When PbSe2 in P63mc is calculated with HSE06+D3, the volume of the unit cell (6 atoms) is 149.2 Å³ and the volume per atom is 24.87 Å³.
When Y2Sc2As3S in Cmmm is calculated with BEEF-vdW, the volume of the unit cell (Z = 2) is 357.8 Å³ and the volume per atom is 22.36 Å³.